Computed values

Experiment gives CaF2 (Fm-3m) a heat capacity of 66.9 J/(mol K) (fluorite, single crystal, 296.5 K). At the r2SCAN, harmonic, at constant volume level, α-CaF2 shows a harmonic heat capacity at 298 K by r2SCAN of 65.1 J/(mol K).
According to r2SCAN, harmonic, at constant volume, LiSrScF6 (P-31c) has a harmonic heat capacity at 298 K by r2SCAN of 191.7 J/(mol K).